DFT results

Pb2MgIrO6 in C2/m | r²SCAN | volume of the unit cell: 249.6 Å³ | number of atoms in the cell: 20
Mg-Al compound MgAl in R-3m, No. 166 | WC | volume of the unit cell (hexagonal axes): 115.6 Å³ | number of formula units Z: 3
ordered RbSbS<sub>0.5</sub>Te<sub>1.5</sub> in P1, No. 1 | PET-OMAD-S (machine-learned potential) | volume of the unit cell (8 atoms): 307.0 Å³ | volume per atom: 38.37 Å³
Heusler Mn<sub>2</sub>VAl | PBE | volume of the unit cell (Z = 4): 196.3 Å³
Cs2SiSe3 in C2/m | SevenNet-l3i5 (machine-learned potential) | volume of the unit cell (Z = 4): 984.8 Å³
MgHgSe<sub>2</sub> (magnesium mercury selenide) in P4/mmm, No. 123 | r²SCAN | volume of the unit cell: 89.37 Å³ | number of formula units Z: 1 | volume per atom: 22.34 Å³
Ga1 N3 Si1 Sn1 in Cc, No. 9 | MACE-MPA-0 (machine-learned potential) | volume of the unit cell (24 atoms): 315.9 Å³
BaPbSn<sub>2</sub>O<sub>6</sub> (barium lead tin oxide) in P4/mmm, No. 123 | PET-OMat-S (machine-learned potential) | volume of the unit cell (Z = 1): 143.8 Å³
Cs<sub>2</sub>RbI<sub>3</sub> (cesium rubidium iodide) in I4/mmm, No. 139 | MACE-MPA-0+D3(BJ) (machine-learned potential) | volume of the unit cell (Z = 2): 639.9 Å³
Pt3Cd3Sn2 in Pm | MACE-MPA-0 (machine-learned potential) (remark: doubtful: it relaxed to a cell whose proportions differ from the given one's by over 8%) | volume of the unit cell: 164.0 Å³ | number of formula units Z: 1
antifluorite Na2Se in Fm-3m | r²SCAN | volume of the unit cell (12 atoms): 313.2 Å³
Ba-Rh compound Ba<sub>2</sub>Rh in P-3m1, No. 164 | r²SCAN | volume of the unit cell (Z = 1): 131.6 Å³
Ti-Nb-Co compound TiNbCo<sub>10</sub> in C2/m, No. 12 | SevenNet-0 (machine-learned potential) | volume of the unit cell: 276.1 Å³ | number of formula units Z: 2
Hg1 Se2 Te1 in C2/m, No. 12 | rVV10 | volume of the unit cell: 230.2 Å³ | number of formula units Z: 2
Sr-Mg-Zn-Al compound SrMgZn<sub>2</sub>Al<sub>2</sub> in P-3m1, No. 164 | PBEsol+D3(BJ) | volume of the unit cell: 119.7 Å³ | number of formula units Z: 1
Ca2TiNbO6 in P21/c | r²SCAN | volume of the unit cell: 234.2 Å³ | number of formula units Z: 2